{"formula": "CaBiO3", "sg": "R3", "xc": "r2SCAN", "volume of the conventional unit cell (hexagonal axes, Z = 6) [Å³]": 444.2, "volume per atom [Å³]": 14.81}
{"formula": "α-TcCl3", "xc": "r²SCAN+rVV10", "volume of the unit cell (hexagonal axes, Z = 18) [Å³]": 1799}
{"formula": "InGaN2", "sg": "P-4m2", "xc": "SevenNet-0 (machine-learned potential)", "cell volume [Å³]": 55.34, "number of formula units Z": 1}
{"formula": "Pt2Al3", "sg": "P-3m1", "xc": "MS2", "unit cell volume (5 atoms) [Å³]": 79.20}